DFT results

## IrZnGa [Fdd2, No. 43]
DFT (r2SCAN) results
volume per atom: 13.9 Å³/atom

## Sm10Sb3Te3 [P-62m]
r²SCAN+rVV10 results
volume per atom: 28.6 Å³/atom

## K2NdTbSe4 [P2/m, No. 10]
r²SCAN+rVV10 results
volume per atom: 29.6 Å³/atom

## B5PN2Sb2 [Imm2, No. 44]
DFT (r2SCAN) results
volume per atom: 11.5 Å³/atom